DFT-r2SCAN gives Mg4Rh7Ge6 [Im-3m, cubic] a states at the Fermi level of 0.42 per eV per atom. DFT-r2SCAN predicts that Rb4Np3PuO12 [Fmmm, orthorhombic] has a nearest neighbours (Np–O) of 2.03 Å, a nearest neighbours (Pu–O) of 2.14 Å and a nearest neighbours (Rb–O) of 3.05 Å. DFT-r2SCAN predicts that CeRh [Cmcm, orthorhombic] has a resistivity times mean free path along worst axis of 14.5 ×10⁻¹⁶ Ω m² and a spin polarisation of current of -15 %. r²SCAN+rVV10 predicts that Ba(NH3)2Se2 [P-1] has an electron mass (at 11° from the normal to the ab plane) of 0.53 m_e, an electron mass (at 12° from b) of 0.78 m_e and an electron mass (at 11° from a) of 0.90 m_e. r²SCAN + spin-orbit coupling gives Mn3Rh3Se8 [R-3m] a magnetic anisotropy constant of 0.18 MJ/m³, a magnetic anisotropy energy of 0.11 meV per magnetic atom and a spin magnetisation of 0.16 T. r²SCAN+rVV10 gives C7H6ClNS [P-1, triclinic] an elastic constant (C44) of 7.6 GPa, an elastic constant (C55) of 6.6 GPa, an elastic constant (C66) of 5.7 GPa, an elastic constant (C14) of -1.1 GPa, an elastic constant (C15) of 0.2 GPa and an elastic constant (C16) of -0.6 GPa. DFT-PBEsol gives Ti5TaSiC3 [P3m1, trigonal] a volume of 13.2 Å³ per atom. DFT-r2SCAN predicts that Rb5Tl3O [Cmcm] has a computed least direct gap with spin-orbit coupling of 0.41 eV.